DFT results

Calculations on Sr2PdTiO6 (space group Fm-3m) with r2SCAN + SOC yield a r2SCAN-calculated gap including spin-orbit effects of 1.06 eV.